rhombohedral Al7Ce2Cu2La (#166) was studied in r2SCAN, where its formation energy from the elements equals -0.51 eV atom⁻¹. Y2Fe14B (P42/mnm) was studied in BLYP, where its formation energy from the elements equals -0.14 eV atom⁻¹. Within r2SCAN, trigonal LaMgO6Re (#149) is found to have a formation energy from the elements of -2.63 eV atom⁻¹. Within LDA, cubic CuGeLa2 (#225) is found to have a formation energy from the elements of -0.44 eV atom⁻¹. Within r²SCAN+rVV10, orthorhombic Lu2S4Sn (#62) is found to have a formation energy from the elements of -1.75 eV atom⁻¹. Within rev-vdW-DF2, cubic AuNb3 (#223) is found to have a formation energy from the elements of -0.11 eV atom⁻¹. Within r2SCAN, BaAu2F8 (I422) is found to have a formation energy from the elements of -2.08 eV atom⁻¹. Within HSE06, Ta4WC2N3 (P3m1) is found to have a formation energy from the elements of -0.84 eV atom⁻¹. C19H15BiO4S (P-1) was studied in r²SCAN+rVV10, where its formation energy from the elements equals -0.12 eV atom⁻¹. tetragonal Au2Mg4Y (#136) was studied in r2SCAN, where its formation energy from the elements equals -0.52 eV atom⁻¹. Within mBEEF, PdPtIn3 (P2/m) (remark: doubtful: it includes the strain energy of another functional's geometry) is found to have a formation energy from the elements of -0.58 eV atom⁻¹. Within vdW-DF2, tetragonal AgAl2CuO4 (#82) is found to have a formation energy from the elements of -2.28 eV atom⁻¹.